DFT results

According to HSE06, the (11-1) HfVF$_{6}$ surface (space group C2/m) (terminated by a half-occupied layer of F over F, HfVF$_{2}$, F, 2 F and F, from the bulk band edges) has a surface ionisation energy of 5.98 eV.